Calculated properties

formula & symmetry & method & bulk over shear modulus & longitudinal sound speed [km/s] & transverse sound speed [km/s] & mean sound speed [km/s] & Debye temperature [K] & minimum lattice thermal conductivity [W/(m K)] \\
\hline
CrAsTe & Pca21 & r²SCAN & 1.41 & 4.79 & 2.89 & 3.20 & 341 & 0.75 \\